Calculated properties

| crystal | symmetry | system | method | remark | result |
|---|---|---|---|---|---|
| ordered NaGaTe0.5Se1.5 | C2 | - | AM05 | - | orientationally averaged effective hole mass (harmonic average) 0.462 mₑ |
| CeCr2Si2C | P4/mmm | - | r2SCAN meta-GGA | - | volumetric mass density 6.06 g/cm3 |
| Sr2Se3 | C2/c | - | r²SCAN+rVV10 and r²SCAN | - | electron polaron coupling constant α 2.12; polaron binding energy E_pol (electron) 46 meV; e⁻ polaron eff. mass 0.92 mₑ; mean LO phonon frequency ωLO 20 meV |
| Sr2MgGa7 | P-4m2 | - | PET-OMat-S (machine-learned potential) | - | elastic stiffness constant C44 29.27 GPa; Hill-averaged Poisson ratio 0.242; longitudinal wave velocity of the polycrystalline aggregate 3.974 km/s; isotropic aggregate VS 2.318 km/s; ΘD (elastic) 272.0 K |
| Ba4SrMo3O12 | Immm | - | r²SCAN+U | - | net magnetization 0.0 Bohr magnetons per atom |
| rhombohedral LaAlO3(01-12)/NaLuS2(10-14) interface | - | - | r²SCAN+rVV10 | - | shortest nearest-neighbor distance across the interface 2.06 Å |
| Rh(001) deposited on antifluorite-structured Li2O(111) | - | - | r²SCAN+rVV10 | - | equilibrium interface separation deq 1.97 Å |
| ScHf3Ga12 | P4mm | - | r2SCAN meta-GGA | - | formation energy -0.4 eV/atom |
| YMg5Pt6 | P2/m | - | r2SCAN meta-GGA | - | C46 10.6 GPa |
| Al–Ba–O–N glass (29.3 at.% Al, 18 at.% Ba, 34.3 at.% O and 18.5 at.% N) | - | - | r2SCAN meta-GGA | a learned potential made the glass | static k value 12.115 |
| Ta4AuC2As | P-6m2 | -1.6% (0001) biaxial strain | r2SCAN meta-GGA | doubtful: the average over energy may be far from the value at the Fermi level itself, and can even change the other way | electronic DOS in a window of about ±0.2 eV centered on the Fermi energy 0.395 states/eV per atom |
| BaCrF7 | P21/c | - | HSE06 hybrid DFT | - | computed lowest direct bandgap 0.22 eV |
| Cu3AuSn | P213 | - | r2SCAN meta-GGA | - | smallest copper–copper separation d_min 2.50 Å; minimum Cu–Sn interatomic distance 2.66 Å; minimum Cu–Au interatomic distance 2.74 Å |
| Zn2FeAl3O8 | R-3m | at 600 K | r²SCAN+U | - | lattice contribution to the thermal conductivity 11 W m-1 K-1; lattice thermal conductivity without isotope scattering 11 W m-1 K-1; polycrystalline lattice thermal conductivity (100 nm grain size) 7.2 W m-1 K-1; thermal diffusivity α (lattice only) 2.8 mm²/s; CV/V 3.85 MJ/(m³ K); heat-capacity-weighted anharmonic linewidth (% of frequency) 2.5 |
| Ca3CeTi4O12 | Pm | - | r²SCAN+U | - | ħω_p 1.84 eV; Fermi-surface rms average of vF 3.11 ×10⁵ m/s; ρ0 × λ 45.8 ×10⁻¹⁶ Ω m²; minimum plasma frequency 1.68 eV; maximum plasma frequency 1.93 eV; resistivity scaling figure of merit ρλ for the best axis 42.7 ×10⁻¹⁶ Ω m² |
| La3Co7C2 | R-3m | - | r2SCAN meta-GGA | - | electric field gradient (EFG) Vzz at carbon nuclei 0.17 ×10²¹ V/m²; EFG asymmetry parameter η at the C site 0.00 |
| Cs2Er2W2SiO12 | P2_12_12_1 | - | PBE0 | 4f moments left out | net magnetization 0.0 Bohr magnetons per atom |
| Pd21Ge8 | I41/a | - | r2SCAN meta-GGA | metallic, and in good metals electrons carry most of the heat | ratio of bulk modulus to shear modulus 5.06; longitudinal acoustic velocity 4.45 km/s; transverse wave speed cT 1.76 km/s; average sound velocity 2.00 km/s; θD 241 K; minimum lattice thermal conductivity κ_min 0.73 W m-1 K-1 |
| RbLiTiF6 | P312 | - | at 0 K, r²SCAN | - | largest clamped electro-optic coefficient 2.19 pm/V; highest ratio of constant-strain n³r to relative permittivity along the field 1.01 pm/V; clamped Pockels figure of merit n³r maximised over direction 6.5 pm/V |
| SrCa11 | P4/mmm | - | DFT (PBEsol) | - | electronic DOS in a window of about ±0.4 eV centered on the Fermi energy 1.189 states/eV per atom |
| Hf2ZrCoCu2Al3 | Amm2 | - | r2SCAN meta-GGA | - | width of the photon-energy range with hyperbolic dispersion 0.00 eV; absorptive part ε2 of the interband dielectric function averaged from 800 to 2500 nm 34 |
| Mn2VS6 | C2/m | - | r²SCAN+rVV10 | - | largest on-site spin moment (sphere-integrated) 2.80 μB |
| cobaltite (cobalt arsenic sulfide) | - | temp. 600 K | r2SCAN meta-GGA | - | third-order force as a percentage of the second-order force for classical thermal displacements 15; % of heat-carrying phonon scattering from 4ph processes 6; Wigner coherence term as a percentage of total κL 1 |
| In3AlGa2Sb6 | P31m | - | AM05 | - | energy relative to the composition-weighted average of InGaSb2 and InAlSb2 in their P3m1 forms 1.237 meV per atom |
| CrPd3Au12 | P4/mmm | - | r2SCAN meta-GGA | - | density of states at the Fermi level with spin-orbit coupling 0.37 per eV per atom |
| Sr5Sb3O | I4/mcm | - | HSE06 hybrid DFT | - | computed bandgap 0.3 eV |
| YPt2GaGe | P4/nmm | - | r2SCAN meta-GGA | - | minimum Pt–Ge interatomic distance 2.39 Å; minimum Pt–Ga interatomic distance 2.53 Å; minimum Y–Pt interatomic distance 3.18 Å |
| Y3Rh9Sn3Si2 | P-62m | hole transport | HSE06 + SOC | - | thermoelectric power at 600 K and a carrier density of 1e+18 cm⁻³ -10 uV/K; thermoelectric power at 600 K and a carrier density of 1e+19 cm⁻³ -10 uV/K; thermoelectric power at 600 K and a carrier density of 1e+20 cm⁻³ -8 uV/K; thermoelectric power at 600 K and a carrier density of 1e+21 cm⁻³ 5 uV/K |
| ordered YNiGe0.5Si0.5 | P-6m2 | - | PET-OMat-S (machine-learned potential) | - | lowest optical-branch frequency at the BZ center (negative for an imaginary mode) 45.24 1/cm |
| MnFe4SiB2 | I4/mcm | at 600 K | r2SCAN meta-GGA | metallic, and in good metals electrons carry most of the heat; the lattice part leaves out scattering by electrons, so may be too high | κph ∥ a 7.4 W m-1 K-1; b-axis lattice thermal conductivity 7.4 W m-1 K-1; phonon thermal conductivity parallel to c 7.5 W m-1 K-1 |
| Sr3B2S6 | C2/c | Nd on Sr's site, site 8f at 0.16 0.49 0.59, in the growth that favours it most | r²SCAN with HSE06 band edges | further charges may be stable | midgap formation energy 0.53 eV |
| Ta4Nb4MnFe | Cmmm | +2.4% uniaxial deformation along [010], cell otherwise fixed | MACE-MPA-0 (machine-learned potential) | - | lowest optical-branch frequency at the BZ center (negative for an imaginary mode) 65.91 1/cm |